formula, symmetry, system, method, remark, result
Rb2AgAlSb2, Ibam, -, r2SCAN+rVV10, -, electron m* (∥ c) 0.15 m₀; effective electron mass in the a direction 0.21 m₀; b-axis electron effective mass 5.5 m₀
AsN, C2/m, -, r2SCAN+rVV10, -, calculated energy band gap 1.91 eV
SrGa2Al3, C2/m, -, r2SCAN, -, ΔHf -0.28 eV per atom
Ba2Ti4O9F2, C2/m, "antisite oxygen on the fluorine sublattice (O_F), in the growth limit that most favours this defect", r2SCAN with HSE06 band edges, further charges may be stable, "E_f(q = 0, EF = E_VBM) 1.93 eV; E_f(q = -1, EF = E_VBM) 3.19 eV"